Simulation summary

Formula; Space group; Theory; Remark; Result
AlCuPtRu; F-43m, cubic; HSEsol; doubtful; "cell volume 219.2 Å³; number of atoms in the cell 16"
Ba4ZrN4; P-1; r2SCAN meta-GGA; -; "cell volume 407.0 Å³; number of formula units Z 2"
MgInBr3; Pnma; r2SCAN+rVV10; -; cell volume (20 atoms) 563.0 Å³
Mn3Rh3Sn2; P4mm; LAK; doubtful; "cell volume (8 atoms) 135.9 Å³; volume per atom 16.99 Å³"